Computed values

Formula  Symmetry  Case  lab value  Theory  ρ(300 K) [micro-ohm cm]
D022 TiAl3  I4/mmm  -2% uniaxial strain along [110]  TiAl3 (I4/mmm): resistivity = 20 μΩ cm (film, approximate value)  DFT-PBEsol  9.1
hexagonal ordered W0.5Mo0.5C  P-6m2  -  -  DFT-PBEsol  9.0
NiAs-type ScTe  P63/mmc  -  -  DFT-PBEsol  48.2
ScNiAl2  Cmcm  -  -  DFT-PBEsol  18.7
tetragonal LaAl4  I4/mmm  -  -  DFT (r2SCAN)  23.5
cubic palladium  Fm-3m  [001] axis strained uniaxially by +2.4%  unstrained Pd (Fm-3m): resistivity = 10.7 μΩ cm (99.9% purity)  DFT-PBEsol  8.5
orthorhombic Y3P2Se  Immm  -  -  DFT (r2SCAN)  15.7
Hf2Si  I4/mcm  -  -  DFT-PBEsol  22.3